First-principles data

Within r2SCAN+U shifted to the HSE06 gap, O3ScTi (R-3) is found to have a calculated onset above band gap of 0.13 eV, an onset of direct absorption at 10 per μm of 2.53 eV, a direct absorption at 589 nm of 0.00 per μm and an efficiency of an ideal solar cell 0.5 μm thick by direct absorption of 12.8 %.

Ba2BiS6Ta (C2/m) was studied in r2SCAN shifted to the HSE06 gap with spin–orbit coupling, where its calculated onset above band gap equals 0.18 eV, its onset of direct absorption at 10 per μm equals 1.62 eV, its direct absorption at 589 nm equals 32 per μm and its efficiency of an ideal solar cell 0.5 μm thick by direct absorption equals 27.6 %.

Within r2SCAN+rVV10 shifted to the HSE06 gap, Au3Bi2Rb3 (R-3m) is found to have a calculated onset above band gap of 0.33 eV, an onset of direct absorption at 10 per μm of 1.93 eV, a direct absorption at 589 nm of 31 per μm and an efficiency of an ideal solar cell 0.5 μm thick by direct absorption of 22.3 %.

Within r2SCAN+rVV10 shifted to the HSE06 gap, ordered InI0.25Cl0.75 (Cmmm) is found to have a calculated onset above band gap of 0.29 eV, an onset of direct absorption at 10 per μm of 2.62 eV, a direct absorption at 589 nm of 4.5 per μm and an efficiency of an ideal solar cell 0.5 μm thick by direct absorption of 24.2 %.

Within r2SCAN+rVV10 shifted to the HSE06 gap, AlCeRbS4 (P21/m) is found to have a calculated onset above band gap of 0.00 eV, an onset of direct absorption at 10 per μm of 2.03 eV, a direct absorption at 589 nm of 16 per μm and an efficiency of an ideal solar cell 0.5 μm thick by direct absorption of 33.2 %.

HgRbSbSe3 (P21/c) was studied in r2SCAN+rVV10 shifted to the HSE06 gap, where its calculated onset above band gap equals 0.54 eV, its onset of direct absorption at 10 per μm equals 2.70 eV, its direct absorption at 589 nm equals 0.00 per μm and its efficiency of an ideal solar cell 0.5 μm thick by direct absorption equals 12.2 %.

Within r2SCAN shifted to the HSE06 gap, AsHNa2Sr (P4/mmm) is found to have a calculated onset above band gap of 1.04 eV, an onset of direct absorption at 10 per μm of 2.43 eV, a direct absorption at 589 nm of 0.00 per μm and an efficiency of an ideal solar cell 0.5 μm thick by direct absorption of 8.4 %.

Within r2SCAN shifted to the HSE06 gap, CuPSe3 (P42/mnm) is found to have a calculated onset above band gap of 0.11 eV, an onset of direct absorption at 10 per μm of 1.84 eV, a direct absorption at 589 nm of 15 per μm and an efficiency of an ideal solar cell 0.5 μm thick by direct absorption of 28.2 %.